Computed values

Within DFT (r2SCAN), Mg14CdZnO16 [P4/mmm, tetragonal] (at 300 kelvin) is found to have a lattice contribution to the thermal conductivity parallel to a of 16 W/(m·K), a lattice contribution to the b-axis thermal conductivity of 16 W/(m·K) and a c-axis lattice thermal conductivity of 16 W/(m·K).

lithium magnesium germanate [Pmn2_1, orthorhombic] (at 300 kelvin) was studied in DFT (r2SCAN), where its lattice component of thermal conductivity (κl) equals 19 W/(m·K), its isotope-pure lattice thermal conductivity (LTC) equals 20 W/(m·K), its κph with boundary scattering for 100 nm grains equals 11 W/(m·K), its lattice heat diffusivity equals 6.9 mm²/s, its isochoric heat capacity Cv equals 2.72 MJ/(m³ K) and its anharmonic phonon linewidth as a percentage of phonon frequency (weighted by heat capacity) equals 0.84.

LiAl(PO4)(OH) [P-1] (at 300 K) was studied in DFT (r2SCAN), where its lattice component of thermal conductivity (κl) equals 9.9 W/(m·K), its isotope-pure lattice thermal conductivity (LTC) equals 10 W/(m·K), its κph with boundary scattering for 100 nm grains equals 6.9 W/(m·K), its lattice heat diffusivity equals 3.6 mm²/s, its isochoric heat capacity Cv equals 2.73 MJ/(m³ K) and its anharmonic phonon linewidth as a percentage of phonon frequency (weighted by heat capacity) equals 2.1.

MgAlO(PO4) [P2_1/c, monoclinic] (at 300 kelvin) was studied in DFT (r2SCAN), where its lattice component of thermal conductivity (κl) equals 8.1 W/(m·K), its isotope-pure lattice thermal conductivity (LTC) equals 8.1 W/(m·K), its κph with boundary scattering for 100 nm grains equals 5.0 W/(m·K), its lattice heat diffusivity equals 3.7 mm²/s, its isochoric heat capacity Cv equals 2.17 MJ/(m³ K) and its anharmonic phonon linewidth as a percentage of phonon frequency (weighted by heat capacity) equals 1.4.

Within DFT (r2SCAN), Mo6Co7 [R-3m] (at 300 K) (remark: metallic, and in good metals electrons carry most of the heat; the lattice part leaves out scattering by electrons, so may be too high) is found to have a lattice contribution to the thermal conductivity parallel to a of 12 W/(m·K), a lattice contribution to the b-axis thermal conductivity of 12 W/(m·K) and a c-axis lattice thermal conductivity of 10 W/(m·K).

Ba2LaAlTe5 [Cmc2_1, orthorhombic] (at 300 kelvin) was studied in r2SCAN+rVV10, where its lattice contribution to the thermal conductivity parallel to a equals 2.2 W/(m·K), its lattice contribution to the b-axis thermal conductivity equals 0.59 W/(m·K) and its c-axis lattice thermal conductivity equals 0.83 W/(m·K).

Within r2SCAN+U, manganese(II,III) oxide [Pbcm, orthorhombic] (at 600 kelvin) is found to have a lattice contribution to the thermal conductivity parallel to a of 2.4 W/(m·K), a lattice contribution to the b-axis thermal conductivity of 2.3 W/(m·K) and a c-axis lattice thermal conductivity of 2.7 W/(m·K).

Within DFT (r2SCAN), Ti3Sn7O20 [Cmmm] (at 600 K) is found to have a lattice component of thermal conductivity (κl) of 7.6 W/(m·K), an isotope-pure lattice thermal conductivity (LTC) of 7.7 W/(m·K), a κph with boundary scattering for 100 nm grains of 5.6 W/(m·K), a lattice heat diffusivity of 2.3 mm²/s, an isochoric heat capacity Cv of 3.28 MJ/(m³ K) and an anharmonic phonon linewidth as a percentage of phonon frequency (weighted by heat capacity) of 3.4.